DFT results

We ran HSE on Al4NP2Sb (P-4m2) (-1.6% equibiaxial strain in (110)) and found that its ε_zz (z normal to the (110) plane) is 1.262 %. We ran HSE on K2CdSiTe4 (I-42m) (+3% equibiaxial strain in (110)) and found that its ε_zz (z normal to the (110) plane) is -1.781 %.